BiNbO$_{6}$Sr$_{2}$ (space group I4/m, #87) was studied in SevenNet-0+D3(BJ) (machine-learned potential), where its unit-cell volume equals 298.6 Å³ and its number of atoms in the cell equals 20. AlIn$_{3}$N$_{2}$Sb$_{2}$ (space group Pmm2, #25) was studied in GGA-PBEsol, where its unit-cell volume equals 175.3 Å³, its number of formula units Z equals 1 and its volume per atom equals 21.92 Å³.